MgHg2Se3 (Cm)
functional: r²SCAN
unit cell volume (Z = 4): 681.9 Å³
volume per atom: 28.41 Å³

NaMgF3 (Pm-3m, cubic)
functional: SevenNet-l3i5 (machine-learned potential)
cell volume: 61.77 Å³
number of formula units Z: 1

La3As4 (P-1, triclinic)
functional: r2SCAN+rVV10
volume of the conventional unit cell (Z = 10): 2018 Å³

Ti4Fe3CoH (I4mm, tetragonal)
functional: r²SCAN
unit cell volume (18 atoms): 218.5 Å³